Simulation summary

Formula & Space group & Theory & RPBE-calculated hydrogen adsorption energy ΔE_H* [eV] \\
\hline
HfNbB$_4$ & #71 & RPBE & -0.61 \\